DFT results

Sc2AgGa (space group Fm-3m)
functional: HSE
lowest zone-center optical phonon frequency (negative if imaginary): 90.73 cm^-1

tetragonal Ti2NiRu (space group P4/mmm, tetragonal)
functional: r²SCAN
principal component of the electric field gradient at the titanium site: 1.68 ×10²¹ V/m²
Ti-site field-gradient asymmetry parameter: 0.82
magnitude of e²qQ/h at the Ti site: 10.0 MHz
maximum titanium nuclear quadrupole resonance (NQR) frequency: 1.99 MHz
principal component of the electric field gradient at the nickel site: -1.26 ×10²¹ V/m²
Ni-site field-gradient asymmetry parameter: 0.07

triclinic Lu4Zr3O12 (space group P1, triclinic), Zr-on-Lu antisite defect (ZrLu), site 1a: 0.09 0.55 0.25
functional: r²SCAN with HSE06 band edges
remark: further charges may be stable
emission FWHM at room temperature for hole capture in charge state 0: 0.60 eV

hexagonal Sc6RuTe2 (space group P-62m, hexagonal), under uniaxial strain of -2.25% in the [1-100] direction
functional: PBEsol+DMFT
largest screened d-shell local moment in the paramagnetic phase: 0.032 μB
max. instantaneous d moment: 1.476 μB
mass enhancement m*/m: 1.010

SrCu2O2 (space group I41/amd), holes
functional: r²SCAN with spin–orbit coupling
thermoelectric power at 900 K and a carrier density of 1e+18 cm⁻³: 813 uV/K
thermoelectric power at 900 K and a carrier density of 1e+19 cm⁻³: 615 uV/K
thermoelectric power at 900 K and a carrier density of 1e+20 cm⁻³: 417 uV/K
thermoelectric power at 900 K and a carrier density of 1e+21 cm⁻³: 224 uV/K

SrEuTcH6 (space group F-43m)
functional: r²SCAN
magnitude of e²qQ/h at the Eu site: 154 MHz
maximum europium nuclear quadrupole resonance (NQR) frequency: 46.3 MHz
principal component of the electric field gradient at the technetium site: 10.3 ×10²¹ V/m²
Tc-site field-gradient asymmetry parameter: 0.00
magnitude of e²qQ/h at the Tc site: 32.0 MHz
maximum technetium nuclear quadrupole resonance (NQR) frequency: 5.34 MHz

triclinic Ac2MnIrO8 (space group P-1, triclinic)
functional: r²SCAN+U
formation energy: -2.34 eV atom⁻¹

Tb2TeSe2 (space group Immm)
functional: r²SCAN+rVV10
E(VB) − E(VB−1): 0.11 eV

monoclinic Y4RuBi (space group C2/c, monoclinic)
functional: r²SCAN
magnetic moment per atom: 0.06 μ_B/atom

YRuIn (space group P-62m)
functional: r²SCAN
cell volume per atom: 21.1 Å3/atom

orthorhombic RaPdO2 (space group Cmcm, orthorhombic)
functional: r²SCAN shifted to the HSE06 gap
a-axis refractive index at 589 nm: 2.26
refractive index along the b axis at 589 nm: 2.12
refractive index n in the crystallographic c direction at λ = 589 nm: 2.53

cubic perovskite CsCaH3
functional: LDA
νH: 0.186
longitudinal wave velocity of the polycrystalline aggregate: 4.236 km s⁻¹
transverse elastic wave velocity in the polycrystal: 2.630 km s⁻¹
θD^el: 329.9 K

tetragonal ordered ZnSe0.5S0.5 (space group P-4m2, tetragonal), vacant Zn site (VZn), growth conditions giving the lowest defect formation energy
functional: r²SCAN with HSE06 band edges
formation energy in the +2 charge state with the Fermi level at the valence band maximum: 1.77 eV
formation energy in the +1 charge state with the Fermi level at the valence band maximum: 2.86 eV
formation energy in the 0 charge state with the Fermi level at the valence band maximum: 2.22 eV
formation energy in the -1 charge state with the Fermi level at the valence band maximum: 2.66 eV
formation energy in the -2 charge state with the Fermi level at the valence band maximum: 3.93 eV

orthorhombic La4AuGeO (space group Cmcm, orthorhombic)
functional: r²SCAN
DOS at the Fermi level (SOC included): 0.56 per eV per atom

Cu(111)/BiOCl monolayer junction
functional: r²SCAN+rVV10
work of adhesion W_adh for rigid separation: 0.414 J/m²
height of the monolayer above the substrate surface: 2.667 Å
WF of the contact: 4.879 eV
change in vacuum level upon adsorption of the 2D material: -0.491 eV

rhombohedral Mo2GaC (space group R-3m, rhombohedral), in the unit cell of Cr2GaC
functional: PET-OMat-S (machine-learned potential)
lowest zone-center optical phonon frequency (negative if imaginary): 169.7 cm^-1

Zr2Rh3In2 (space group R-3m)
functional: r²SCAN
n(Zr 4d) per atom summed over filled states: 2.8
band center ε_4d − EF of occupied Zr states: -3.01 eV
n(Rh 4d) per atom summed over filled states: 8.3
band center ε_4d − EF of occupied Rh states: -3.03 eV
n(In 5s) per atom summed over filled states: 1.1
band center ε_5s − EF of occupied In states: -6.41 eV

orthorhombic Al4N2AsSb (space group Pmm2, orthorhombic)
functional: r²SCAN
cell volume per atom: 16.6 Å3/atom

monoclinic Ca5Si2N6 (space group C2/c, monoclinic), holes
functional: HSE06 with spin–orbit coupling
(S²σ/τ)_max at room temperature: 7.1 ×10¹⁰ W/(m K² s)
(S²σ/τ)_max at T = 600 K: 16 ×10¹⁰ W/(m K² s)
(S²σ/τ)_max at T = 900 K: 21 ×10¹⁰ W/(m K² s)

monoclinic CuNiO2(1 1 -2) surface (space group C2/m, monoclinic), top layer O, then CuNi, from the bulk band edges
functional: r²SCAN+U
surface ionisation energy: 4.97 eV

cubic TiRu(111) with a hexagonal C(0001) overlayer
functional: r²SCAN+rVV10
work per unit area to separate the interface into two free surfaces: 1.39 J/m²
shortest nearest-neighbour distance across the interface: 2.25 Å
Φ(C) − Φ(TiRu): 0.21 eV

cubic Lu2Ru2O7 (space group Fd-3m, cubic), XPS O 1s signal, reference: IrO2, in space group 136
functional: r²SCAN
initial-state shift: -1.30 eV

F-43m CuCl(110) on P-4m2 Ga2AsP(100) [zincblende (110)]
functional: r²SCAN+rVV10
remark: this method missed its lab check
barrier height for holes going from CuCl to Ga2AsP: 0.38 eV
barrier height for electrons going from Ga2AsP to CuCl: -0.12 eV

tetragonal Zr2N (space group I4_1/amd, tetragonal)
functional: r²SCAN+rVV10
cell volume per atom: 16.3 Å3/atom